{"compound": "NaAlGeSe4", "space_group": "I222", "method": "r2SCAN+rVV10", "low-frequency dielectric constant": 10.4}
{"compound": "Na2PdCl4", "space_group": "P4/mmm", "method": "r2SCAN+rVV10", "low-frequency dielectric constant": 7.0}
{"compound": "KMgSb", "space_group": "P4/nmm", "system": "(001) biaxial strain, ε = -4.5%", "method": "LDA", "low-frequency dielectric constant": 11.4}
{"compound": "MgCN2", "space_group": "P63/mmc", "method": "HSE06", "low-frequency dielectric constant": 8.5}
{"compound": "Sr(N3)2", "space_group": "I4/mcm", "method": "r2SCAN", "low-frequency dielectric constant": 6.8, "experiment": "Sr(N3)2 (Fddd): static permittivity 8.3"}
{"compound": "Ca2TiO4", "space_group": "Pnma", "method": "r2SCAN", "low-frequency dielectric constant": 8.4}
{"compound": "GaAlN2", "space_group": "P3m1", "system": "(0001) biaxial strain, ε = +1%", "method": "PBE", "low-frequency dielectric constant": 10.0}
{"compound": "YAlN2", "space_group": "P3m1", "method": "PBEsol", "low-frequency dielectric constant": 12.4}
{"compound": "GaBP2", "space_group": "P3m1", "method": "PBEsol", "remark": "doubtful", "low-frequency dielectric constant": 11.2}
{"compound": "fluorite-type SrCl2", "space_group": "Fm-3m", "method": "r2SCAN+D3(BJ)-ATM", "low-frequency dielectric constant": 7.1, "experiment": "static permittivity 9.19 (298 K)"}
{"compound": "LiBe3AlS5", "space_group": "P1", "method": "r2SCAN", "low-frequency dielectric constant": 7.1}
{"compound": "HoCuSnCl6", "space_group": "R-3", "method": "r2SCAN", "low-frequency dielectric constant": 9.4}